Simulation summary

monoclinic Ba$_2$Sr$_2$Pt (space group C2/m, monoclinic) was studied in r2SCAN+rVV10, where its volume of the unit cell (20 atoms) equals 985.6 Å³.
Within PET-OMAD-S+D3(BJ) (machine-learned potential), Bi2SeTe2 (space group C2/m) is found to have a volume of the unit cell (Z = 2) of 298.1 Å³.
Within r2SCAN+U, tetragonal Sr$_2$MnAsO$_6$ (space group I4/m, tetragonal) is found to have a volume of the unit cell of 229.6 Å³ and a number of atoms in the cell of 20.
orthorhombic Ca$_2$CdO$_3$ (space group Immm, orthorhombic) was studied in PBEsol, where its volume of the unit cell equals 159.0 Å³ and its number of atoms in the cell equals 12.